r²SCAN gives Ca11Fe2N10 (Cm, no. 8) a largest d_33 over all crystal orientations of 12.4 pC/N, a maximum longitudinal piezoelectric constant e_33 of 0.92 C/m², a maximum e31,f of 0.92 C/m², a hydrostatic piezoelectric charge coefficient of 13.8 pC/N and a maximum shear piezoelectric coefficient of 22.2 pC/N.

r²SCAN+U predicts that hexagonal YFeO3 (P6_3cm, no. 185) has a largest d_33 over all crystal orientations of 0.3 pC/N, a maximum longitudinal piezoelectric constant e_33 of 0.05 C/m², a maximum e31,f of 0.06 C/m², a hydrostatic piezoelectric charge coefficient of 0.0 pC/N, a lowest principal piezoelectric d coefficient (E ∥ polar axis) of -0.1 pC/N and a maximum shear piezoelectric coefficient of 0.7 pC/N.